{"formula": "distorted infinite-layer CaFeO2", "xc": "r²SCAN+U", "remark": "without LO-TO splitting", "highest zone-center phonon frequency [cm-1]": 645}
{"formula": "KNaCd2Bi2", "sg": "P4mm", "case": "on the lattice of KNaMg2Bi2", "xc": "DFT (r2SCAN)", "remark": "without LO-TO splitting", "highest zone-center phonon frequency [cm-1]": 137}